holmium orthocobaltite (No. 62) by r2SCAN+U → bulk modulus 227 GPa
Sr2Bi2Te5 (No. 164) by r2SCAN and r2SCAN+rVV10 → highest polar longitudinal frequency 174 cm-1
PbHgSeTe (No. 187) by LDA → density of states within about 0.2 eV of the Fermi level 0.132 states/eV per atom
zirconium(III) chloride (No. 12), at a temperature of 600 K by r2SCAN+rVV10 → frequency below which heat is carried (50%) 40 cm-1, frequency below which heat is carried (90%) 102 cm-1